## Si: silicon with 1 P added and 3 Si removed, in charge state +1, structure 6fa504
PBEsol results
E_rel (start = 0): -0.15 eV